Simulation summary

formula & symmetry & functional & bulk modulus B$_0$ [GPa] \\
\hline
BaMgPdGa$_2$ & Imm2 & DFT-r2SCAN & 56 \\
Cu4Au3Al2 & P-1 & DFT-r2SCAN & 151 \\
ZnV$_2$O$_4$ & Cm & r2SCAN+U & 191 \\
Ca$_3$Mg$_2$Pt$_3$In & Amm2 & DFT-r2SCAN & 72 \\
MgNiCu & Imma & DFT-r2SCAN & 121 \\
B20 PtAl & P2$_1$3 & PET-OMat-S (machine-learned potential) & 183 \\
NdFeSi & P4/nmm & DFT-PBEsol & 82 \\
BaAg$_2$ & P6/mmm & DFT-r2SCAN & 37 \\